Q: What does r2SCAN+U give for Ba3BiFe2O9 (P-3m1)?
A: The electrons per atom (filled shells, Ba 5p) is 5.9, the band centre from the Fermi level (filled shells, Ba 5p) is -10.69 eV, the electrons per atom (filled shells, Bi 6s) is 1.0, the band centre from the Fermi level (filled shells, Bi 6s) is -9.65 eV, the electrons per atom (filled shells, Bi 6p) is 1.1 and the band centre from the Fermi level (filled shells, Bi 6p) is -4.80 eV.

Q: What does r2SCAN+rVV10 give for ZrSbSe4 (C2/m)?
A: The absorption of a small sphere in water (400 to 700 nm) is 9.9 μm²/μm³ and the absorption of a small sphere in water (700 to 1350 nm) is 5.0 μm²/μm³.

Task: estimate the DFT (r2SCAN) result for a (110) slab of A15 Ta3Au (top layer Au, then Ta and, on the other side, top layer Ta, then Ta and Ta).
Answer: mean surface energy 2.70 J/m² and mean tensile surface stress averaged over directions 2.3 N/m

Q: What does DFT (r2SCAN) give for Ba3Zn4Si2 (C2/m)?
A: The elastic constant (C46) is -2.7 GPa.

Q: What does mBEEF give for Pt12AlSi3 (P4/mmm)?
A: The formation energy is -0.52 eV per atom.

Task: estimate the DFT (r2SCAN) result for a (01-15) slab of Ba3Tc2O8 (R-3m).
Answer: surface ionization energy 3.66 eV

Task: estimate the r2SCAN+rVV10 result for a-Se77In15Te8 (remark: a learned potential made the glass).
Answer: density 4.87 g/cm³

Q: What does DFT (r2SCAN) give for Ca3MgAu4 (P4/mmm)?
A: The elastic constant (C11) is 85.0 GPa, the elastic constant (C12) is 48.2 GPa, the elastic constant (C13) is 49.0 GPa, the elastic constant (C33) is 95.8 GPa, the elastic constant (C44) is 22.3 GPa and the elastic constant (C66) is 32.6 GPa.

Measurements on FeIr3 (chengdeite, Pm-3m) find a density of 19.3 g/cm³ (X-ray density).
Task: estimate the DFT-PBEsol result for FeIr3 (P63/mmc) (remark: not the ground state).
Answer: density 19.62 g/cm³, mean distance to the nearest neighbour 2.622 Å, lattice constant a 5.384 Å, lattice constant c 4.264 Å and mean distance from the Fe site to its 12 nearest neighbours 2.657 Å

Task: estimate the DFT (r2SCAN) result for Li5SbO4 (P21/m).
Answer: electron mass (at 5° from c) 0.77 m_e, electron mass (along b) 1.4 m_e and electron mass (at 5° from the normal to the bc plane) 1.7 m_e

Task: estimate the MN12-L result for Pd5Pt (P4/mmm).
Answer: density of states within about 0.2 eV of the Fermi level 1.806 states/eV per atom

Task: estimate the r2SCAN+rVV10 result for lanthanum monoselenide (100) on bismuth silicon oxide (100).
Answer: shortest distance across 2.12 Å and interface dipole -1.26 eV

Q: What does r2SCAN with spin–orbit coupling give for BaHfOS2 (P4/mmm)?
A: The undoped Seebeck coefficient (a, 900 K) is -585 μV/K and the undoped Seebeck coefficient (c, 900 K) is 342 μV/K.

Q: What does r2SCAN+D4 give for GeSb2Te4 (R3m)?
A: The barrier to sliding is 2.27 meV/Å² and the barrier to sliding, at the harder gap if there are two is 2.27 meV/Å².

Q: What does DFT (r2SCAN) give for BaAu9Bi2 (R-3m)?
A: The volume is 21.9 Å³ per atom.

Task: estimate the DFT (r2SCAN) result for ZnGaPS (R3m).
Answer: energy above hull 25 meV/atom, cohesive energy 3.39 eV/atom and density 4.12 g/cm³